Calculated properties

Cl<sub>6</sub>CsIrNa (No. 149) / r2SCAN+rVV10 / E<sub>form</sub> -1.36 eV/atom
BiMgPt (No. 216) / r2SCAN / E<sub>form</sub> -0.60 eV/atom
B<sub>4</sub>NbTh (No. 65) / r2SCAN / E<sub>form</sub> -0.66 eV/atom
CoFeNi<sub>2</sub> (No. 47) / SevenNet-l3i5 (machine-learned potential) / E<sub>form</sub> -0.08 eV/atom
AsCs<sub>2</sub>LiNa<sub>3</sub>Sb (No. 6) / PET-OMat-S (machine-learned potential) / E<sub>form</sub> -0.42 eV/atom
MgGeZn4O6 (P3) / LDA (remark: doubtful: it includes the strain energy of another functional's geometry) / E<sub>form</sub> -1.84 eV/atom
InP<sub>2</sub>RbS<sub>7</sub> (No. 5) / r2SCAN+rVV10 / E<sub>form</sub> -0.66 eV/atom
Cl<sub>4</sub>Cs<sub>2</sub>IrO<sub>2</sub> (No. 139) / r2SCAN+rVV10 / E<sub>form</sub> -1.37 eV/atom